Computed values

According to r²SCAN, Cu2HgTe2 in P21/c has a formation energy of -0.07 eV per atom.
At the r²SCAN+U level, Li4MgCo3O8 in R-3m shows a calculated band-gap energy of 1.08 eV.
At the phonons alone in r²SCAN, at 300 K level, HK$_{4}$ in P$\bar{3}$m1 shows a mean free path of conduction electrons at room temperature with the r2SCAN meta-GGA of 29.5 nm.
At the r²SCAN+rVV10 level, AlSbSe$_{2}$Te in Pnma shows a mass density of 5.47 g cm⁻³ and an atomization energy per atom of 3.42 eV per atom.
According to PBEsol, Ag at the In position (AgIn) (site 1 of 3) in In$_{3}$Pt$_{2}$Sn in R3m (16.7% Ag substitution) has a near-Fermi-level density of states (DOS, window half-width ≈ 0.4 eV) of 0.360 states/eV per atom.
According to r²SCAN+rVV10, KNiBrCl2 in P4/mmm has a maximum local magnetic moment of 1.48 μ_B, a μ$_{0M}$ of 0.00 T and an E(lowest non-FM order) − E(FM) of -247 meV per magnetic atom.
At the PBEsol level, fluorite-type H$_{2}$La in Fm$\bar{3}$m (remark: without LO-TO splitting) shows a highest-frequency Γ mode without LO–TO splitting of 963 cm-1.
At the MACE-MPA-0+D3(BJ) (machine-learned potential) level, a sheet of MoSe2 in P21/m (1 layer) shows a cleavage energy E$_{cl}$ of 0.49 J/m2.
At the r²SCAN+rVV10 level, N$_{3}$Ru$_{4}$Y$_{8}$ in P4/mmm shows a formation energy of -0.97 eV per atom.
At the PBEsol level, Nowotny–Juza AsLiZn shows a mean atomic volume of 17.0 A^3/atom.
According to PBEsol, NW in P6$_{3}$/mmc has an elastic-constant Debye temperature T$_{D}$ of 416.8 K.
At the PBEsol level, BaCu$_{2}$O$_{2}$ in I4$_{1}$/amd shows a mass density of 6.14 g cm⁻³.